Simulation summary

At the r2SCAN level, Al1 B1 Ga6 La2 (P-3m1, trigonal) shows a total spin moment per formula unit of 0.00 μB. At the r2SCAN level, Fe1 Ga6 Ru5 (Immm, orthorhombic) shows a total spin moment per formula unit of 0.00 μB. At the r²SCAN+U level, Al7 O12 V1 (R3, rhombohedral) shows a total spin moment per formula unit of 0.00 μB. At the r2SCAN level, Ba1 Co1 O5 P1 (C2, monoclinic) (remark: another spin order may be lower) shows a total spin moment per formula unit of 1.34 μB. At the r2SCAN level, Al8 Mg3 Na1 (P3m1, trigonal) shows a total spin moment per formula unit of 0.00 μB. At the r2SCAN level, Ba1 H6 Mn1 Ru1 (Fdd2, orthorhombic) shows a total spin moment per formula unit of 0.00 μB. According to PBEsol, Al3 Co1 Ir1 Ni1 (P3m1, trigonal) has a total spin moment per formula unit of 0.19 μB. According to r2SCAN, Nb3 Os2 Re3 Ta1 (I4mm, tetragonal) has a total spin moment per formula unit of 0.00 μB. At the r2SCAN level, Ga2 Ge1 Ni3 (P6/mmm, hexagonal) shows a total spin moment per formula unit of 0.00 μB. According to BEEF-vdW, SrMoF6 (P312) has a total spin moment per formula unit of 2.0 μB. According to r²SCAN+rVV10, Al2C4As2N2H16S7 (C2/c, monoclinic) has a total spin moment per formula unit of 0.00 μB. According to PBE, Ca2 Pd1 (Fm-3m, cubic) has a total spin moment per formula unit of 0.00 μB.